DFT results

compound; symmetry; case; theory; remark; result; experiment
Li2MnIrO6; C2; -; r2SCAN+U; -; "E above hull 82 meV per atom; ρ_calc 5.66 g/cc; formation energy with SOC -1.570 eV/atom"; -
CdSb2; I4122; (100) surface, ending in Sb over 2 Cd, from the bulk band edges; HSE; -; surface ionization potential (IP) 5.23 eV; -
TbCo4B4; P4_2/nmc; -; r²SCAN; -; "Vzz(Co) -2.19 ×10²¹ V/m²; asymmetry parameter η of the Co EFG tensor 0.78; Co quadrupolar coupling magnitude 22.2 MHz; highest Co NQR frequency 4.45 MHz; Vzz(B) -0.58 ×10²¹ V/m²; asymmetry parameter η of the B EFG tensor 0.32"; -
Fe2Pt3Au; P4/mmm; -; r²SCAN; -; "CIELAB lightness L* 83; a* coordinate in CIELAB color space 0.00; colour coordinate b* 2; C* (CIELAB color) 2"; -
C10H20I2N2O2Si2; P2_1/c; -; r2SCAN+rVV10; -; "average Bader volume of N 11.0 Å3; average Bader volume of H 6.7 Å3; average Bader volume of Si 4.8 Å3; average Bader volume of C 10.5 Å3; average Bader volume of O 16.2 Å3; average Bader volume of I 51.1 Å3"; -
AuIrS2; R-3m; -; HSE; -; calculated band gap 2.11 eV; -
LiIn2CrCl6; Fm-3m; -; r2SCAN+U; -; total magnetic moment per atom 0.00 Bohr magnetons per atom; -
Al3N2P; P3m1; -; r²SCAN; without LO-TO splitting; highest-frequency Γ mode without LO–TO splitting 732 1/cm; -
SrGd0.25Y1.75O4; Pnma; random solid solution; r²SCAN; -; formation energy from the elements -3.61 eV/atom; -
wurtzstannite Cu2CdGeS4; -; copper 2p core state, reference: copper, in space group 225; r²SCAN; -; "binding energy EB (E_VBM = 0) 932.31 eV; core-level shift (CLS) -0.39 eV; initial-state BE shift -1.37 eV; final-state contribution to the CLS 0.98 eV"; -
K3AuS2; R-3c; -; r2SCAN+rVV10; -; "K 3p electron count per atom (filled states) 6.0; potassium 3p band centre (filled states only, valence band top at zero) -13.25 eV; Au 5d electron count per atom (filled states) 9.7; gold 5d band centre (filled states only, valence band top at zero) -3.11 eV; S 3p electron count per atom (filled states) 5.2; sulfur 3p band centre (filled states only, valence band top at zero) -1.23 eV"; -
FeNi3Pd; P-1; -; r2SCAN+SOC; -; spin-only saturation magnetization μ₀M_s 1.09 T; -
L12-ordered CrPt3; -; -; TM; -; "DOS near EF (about ±0.2 eV) 1.143 states/eV per atom; mean Fermi speed 3.239 10⁵ m/s; spin polarization near EF 52.00 %; largest single-site spin moment (m_max) 2.786 Bohr magnetons"; ordered moment = 2.22 μB (for Cr, 300 K, ordered alloy)
alpha-MgSO4; -; O_i; r2SCAN with HSE06 band edges; -; "ε(+/0) − Ev 1.36 eV; donor ionization energy (+/0) 6.43 eV; ε(0/2-) − Ev 4.31 eV; Ec − ε(0/2-) 3.48 eV"; -
Zr3RhGa3Ge2; P-62m; -; r²SCAN; -; "magnetization 0.034 T; spin polarisation P(EF) 4 %"; -
MnZr4(PO4)6; R-3; at 300 K; r2SCAN+U; -; "phonon thermal conductivity 1.6 W m-1 K-1; lattice thermal conductivity without isotope scattering 1.6 W m-1 K-1; lattice thermal conductivity including grain-boundary scattering (100 nm grains) 1.4 W m-1 K-1; thermal diffusivity due to phonons 0.86 mm²/s; isochoric heat capacity per unit volume 1.91 MJ/(m³ K); anharmonic phonon linewidth as a percentage of phonon frequency (weighted by heat capacity) 4.1"; -